Computed values

r2SCAN+rVV10 run on orthorhombic Ir2Si (100) deposited on hexagonal Si3N4 (10-10) finished: shortest distance across = 2.02 Å, interface dipole = -1.46 eV
r2SCAN+rVV10 run on hexagonal BaAg5 (0001) deposited on trigonal SnS2 (0001) finished: shortest distance across = 2.52 Å, interface dipole = -3.10 eV